Computed values

At the r2SCAN level, TlInCd2F4Cl2 in I4mm shows a lowest ω_opt(Γ) (< 0 if imaginary) of 43.40 cm^-1, an ε∞ (isotropic average) of 3.454 and an orientationally averaged refractive index in the long-wavelength limit of 1.858.